Computed values

Task: estimate the PET-OMat-S (machine-learned potential) result for Ru₃Nb₂Ti (P4/mmm, no. 123).
Answer: volume of the unit cell 93.49 Å³ and number of formula units Z 1

Q: What does PET-OMAD-S (machine-learned potential) give for In3GaAs4 (P-4m2)?
A: The conventional cell volume is 214.7 Å³ and the number of formula units Z is 1.

Task: estimate the hybrid DFT (HSE06) result for Al₇Cu₅ (Amm2, no. 38).
Answer: unit cell volume (24 atoms) 338.8 Å³

Q: What does DFT (LDA) give for zinc telluride (P6₃/mmc, no. 194)?
A: The volume of the conventional unit cell (4 atoms) is 90.18 Å³.

Task: estimate the TPSS result for FeSi-type AlPt.
Answer: unit cell volume 117.2 Å³, number of formula units Z 4 and volume per atom 14.65 Å³

Q: What does PET-OMat-S (machine-learned potential) give for VTa3P4 (Pmm2)?
A: The cell volume (Z = 1) is 122.7 Å³.

Task: estimate the DFT (r2SCAN) result for SnCaCu₂Se₃S (Cm, no. 8).
Answer: cell volume V (Z = 2) 396.7 Å³ and volume per atom 24.80 Å³

Task: estimate the hybrid DFT (HSE06) result for GeIrO₄ (P2₁/c, no. 14).
Answer: unit-cell volume 119.3 Å³ and number of formula units Z 2

Task: estimate the PET-OMAD-S (machine-learned potential) result for ordered Sn₀.₂₅Ge₀.₇₅Te (Cm, no. 8).
Answer: cell volume 435.7 Å³ and number of atoms in the cell 16

Q: What does r2SCAN+rVV10 give for Ca₂AgTlBr₆ (R3, no. 146)?
A: The volume of the conventional unit cell (hexagonal axes, Z = 3) is 955.2 Å³.

Task: estimate the DFT-PBE result for Bi2O2Se (Fmmm).
Answer: unit cell volume (Z = 4) 390.4 Å³

Task: estimate the DFT-PBEsol result for Al₂In₂PAs₃ (Cm, no. 8).
Answer: unit cell volume 394.0 Å³ and number of formula units Z 2

Q: What does rev-vdW-DF2 give for 4Hb-tantalum disulfide?
A: The unit cell volume (Z = 4) is 227.9 Å³.

Task: estimate the DFT (r2SCAN) result for BiTl (Pm3̄m, no. 221).
Answer: unit cell volume (2 atoms) 61.66 Å³

Q: What does r2SCAN+rVV10 give for CdIn30TcSe40S8 (P1)?
A: The unit-cell volume is 1997 Å³ and the number of atoms in the cell is 80.

Q: What does r2SCAN+rVV10 give for Zn3Se3·8H2O (P21)?
A: The unit cell volume is 598.8 Å³ and the number of formula units Z is 2.